diamond cubic elemental silicon (No. 227), carbon–phosphorus defect pair (C_Si–P_Si) / DFT (r2SCAN) / relative energy of the most stable configuration found at 3.85 Å separation (q = +1, closest pair set to zero) -0.66 eV / relative energy of the most stable configuration found at 4.52 Å separation (q = +1, closest pair set to zero) -0.74 eV / relative energy of the most stable configuration found at 5.45 Å separation (q = +1, closest pair set to zero) -0.71 eV
cubic diamond (carbon), aluminum–tin defect pair (Al_C–Sn_C) / DFT (r2SCAN) / relative energy of the most stable configuration found at 2.52 Å separation (q = -1, closest pair set to zero) -2.07 eV / relative energy of the most stable configuration found at 2.95 Å separation (q = -1, closest pair set to zero) -2.21 eV / relative energy of the most stable configuration found at 3.56 Å separation (q = -1, closest pair set to zero) -1.76 eV
MgO (Fm-3m), Ga on Mg's site next to N on O's site / DFT (r2SCAN) / relative energy of the most stable configuration found at 3.64 Å separation (q = 0, closest pair set to zero) 0.83 eV / relative energy of the most stable configuration found at 4.7 Å separation (q = 0, closest pair set to zero) 0.82 eV
hafnon (hafnium orthosilicate), fluorine–phosphorus defect pair (F_O–P_Si) / DFT (r2SCAN) / relative energy of the most stable configuration found at 3.3 Å separation (q = +2, closest pair set to zero) -0.92 eV / relative energy of the most stable configuration found at 3.53 Å separation (q = +2, closest pair set to zero) -0.95 eV / relative energy of the most stable configuration found at 3.99 Å separation (q = +2, closest pair set to zero) -0.87 eV / relative energy of the most stable configuration found at 4.34 Å separation (q = +2, closest pair set to zero) -0.98 eV